compound	space group	functional	result
Pt2GeBi	Pbcm	r2SCAN meta-GGA	unit-cell volume (16 atoms) 319.5 Å³
NiPtSi2	Pmn21	DFT (PBEsol)	unit cell volume 107.6 Å³; number of formula units Z 2
VNi2Pd4Pt3	P4/mmm	r2SCAN meta-GGA	cell volume (20 atoms) 281.4 Å³
CsIO3	R3m	vdW-DF-cx	volume of the unit cell (hexagonal axes) 295.7 Å³; number of formula units Z 3
CoFeB2	P21/m	MACE-MPA-0 (machine-learned potential)	volume of the conventional unit cell 62.08 Å³; number of atoms in the cell 8; volume per atom 7.760 Å³
Ba3P2Se4O4	P-1	r2SCAN meta-GGA	unit cell volume 601.1 Å³; number of atoms in the cell 26
AgIBr2	C2/m	PET-OMAD-S (machine-learned potential)	cell volume V 238.8 Å³; number of atoms in the cell 8
NpNa4O4	C2/m	r2SCAN meta-GGA	volume of the unit cell (18 atoms) 275.4 Å³; volume per atom 15.30 Å³
TcIrFe2O8	P2	HSE06 hybrid DFT	conventional cell volume 124.6 Å³; number of atoms in the cell 12; volume per atom 10.38 Å³
Fe4ZrGe6	I-42m	r2SCAN meta-GGA	unit cell volume 325.4 Å³; number of formula units Z 2; volume per atom 14.79 Å³
perovskite MgKH3	-	r2SCAN meta-GGA	unit-cell volume (5 atoms) 63.35 Å³
GaAl3Cd2S8	C2	SevenNet-0 (machine-learned potential)	unit cell volume (28 atoms) 656.6 Å³; volume per atom 23.45 Å³
AlAuZr4N2	P-6m2	DFT (PBEsol)	cell volume V 128.6 Å³; number of formula units Z 1; volume per atom 16.08 Å³
CaAg3Al3	P21/m	r2SCAN meta-GGA	unit cell volume (Z = 2) 264.2 Å³
Ru6YLaB4	P6/mmm	r2SCAN meta-GGA	unit cell volume (Z = 1) 160.3 Å³
LiO	P42/mnm	BLYP	volume of the unit cell 81.81 Å³; number of atoms in the cell 8; volume per atom 10.23 Å³